Q: What does MS1 give for Br4 Na1 Tl3 (#65)?
A: The cell volume V (16 atoms) is 569.8 Å³.

Q: What does r2SCAN+rVV10 give for Nb1 O4 Ru1 (#109)?
A: The unit cell volume is 266.4 Å³, the number of formula units Z is 4 and the volume per atom is 11.10 Å³.

Task: estimate the PBEsol result for Co1 Cu1 Ru2 (#123).
Answer: unit cell volume (4 atoms) 48.55 Å³

Q: What does r2SCAN give for La2 Ni2 Zn1 (#71)?
A: The unit cell volume (Z = 2) is 203.4 Å³.

Q: What does r2SCAN give for β-V$_4$As$_3$?
A: The cell volume (Z = 4) is 434.8 Å³.

Q: What does PBEsol give for Pb1 S1 Se1 Zn1 (#123)?
A: The unit-cell volume is 89.25 Å³ and the number of atoms in the cell is 4.

Task: estimate the rigid-ion Morse (force field) result for rutile TiO2 (P42/mnm).
Answer: unit cell volume 62.80 Å³, number of formula units Z 2 and volume per atom 10.47 Å³

Task: estimate the LDA result for Cs1 K1 Na1 Rb1 S2 (#25).
Answer: conventional cell volume 177.4 Å³, number of formula units Z 1 and volume per atom 29.57 Å³

Task: estimate the r2SCAN+SOC result for Ag3 Sr1 (#62).
Answer: unit cell volume (Z = 4) 376.1 Å³ and volume per atom 23.50 Å³

Task: estimate the PBEsol result for Al1 In1 N2 (#160).
Answer: conventional cell volume (hexagonal axes, 12 atoms) 154.6 Å³ and volume per atom 12.88 Å³

Q: What does PBEsol give for orthorhombic BaBr$_2$ (#62)?
A: The volume of the conventional unit cell (12 atoms) is 392.9 Å³.

Task: estimate the PBE+D3(BJ) result for hexagonal GaTe (#194).
Answer: volume of the unit cell 239.9 Å³ and number of formula units Z 4

Task: estimate the PET-MAD-S 1.6 (machine-learned potential) result for Hg1 K2 S1 Se3 Si1 (#8).
Answer: conventional cell volume 458.7 Å³ and number of atoms in the cell 16

Task: estimate the r2SCAN result for C4 Nb1 Ta2 V1 (#123).
Answer: unit cell volume (8 atoms) 85.68 Å³ and volume per atom 10.71 Å³

Task: estimate the r2SCAN result for Co3 Mo1 Ni12 (#123).
Answer: unit-cell volume (16 atoms) 174.6 Å³ and volume per atom 10.91 Å³

Task: estimate the r2SCAN+D3(BJ) result for LaHgHfSb3 (P21/m).
Answer: unit cell volume (Z = 2) 324.0 Å³

Task: estimate the rigid-ion Morse (force field) result for Mg1 O4 Zn3 (#6).
Answer: volume of the conventional unit cell 93.88 Å³, number of formula units Z 1 and volume per atom 11.74 Å³

Task: estimate the r2SCAN+rVV10 result for Cl1 I2 Rh1 (#12).
Answer: cell volume 473.6 Å³ and number of atoms in the cell 16

Task: estimate the r2SCAN result for Au2 Ge1 Li4 Pb1 (#115).
Answer: conventional cell volume (Z = 1) 131.8 Å³ and volume per atom 16.48 Å³

Task: estimate the r2SCAN result for Cu2 Pd1 Sn1 (#225) (remark: doubtful).
Answer: cell volume (Z = 4) 235.9 Å³

Q: What does r2SCAN give for InTa3N6 (Ia-3)?
A: The unit cell volume (Z = 8) is 965.6 Å³ and the volume per atom is 12.07 Å³.

Task: estimate the GFN1-xTB (tight binding) result for As1 Ga1.
Answer: unit cell volume (8 atoms) 192.8 Å³

Q: What does GFN1-xTB (tight binding) give for Al2 As3 Ga2 P1 (#160)?
A: The cell volume (hexagonal axes) is 542.5 Å³ and the number of atoms in the cell is 24.

Task: estimate the EAM (force field) result for Au (Fm-3m).
Answer: volume of the conventional unit cell (4 atoms) 67.92 Å³